Simulation summary

* cadmium silicon phosphide chalcopyrite: r2SCAN+rVV10 relative energy of the α-NaFeO2-type phase 289 meV per atom